First-principles data

RhOsO4 (Cmmm) / r²SCAN (remark: The state that began with all its spins parallel has lost its moments, and lies 7.7 meV per spin above this order in r2SCAN, which is far less than parallel spins do in the model. So its spins don't follow the model, and none of these values can be relied on) / mean spins with what they induce (Os): 0.31 μB
MnF4 (Cmce) / r2SCAN+U+rVV10 / mean spins with what they induce (Mn): 3 μB
Y2Sc6Zr (P6/mmm) / r²SCAN / mean spins with what they induce (Sc): 0.37 μB
Sc4CoNi2Zn (R-3m) / r²SCAN / mean spins with what they induce (Co): 0.97 μB
BaCrIO6 (P312) / r²SCAN / mean spins with what they induce (Cr): 3 μB
TiNiGa (P-62m) / r²SCAN / mean spins with what they induce (Ti): 0.47 μB
BaSrRuO4 (I4mm) / r²SCAN / mean spins with what they induce (Ru): 2 μB
V2WI12 (C2/m) / r²SCAN / mean spins with what they induce (V): 2 μB
Li4PdCrO6 (C2) / r²SCAN / mean spins with what they induce (Cr): 2 μB
FeSn2F6 (P21/c) / r2SCAN+U / mean spins with what they induce (Fe): 4 μB